First-principles data

At the r2SCAN+rVV10 level, the (100) surface of La6SbP2Se3 in C2/m (ending in La2PSe over La2PSe) shows a work function of 2.71 eV.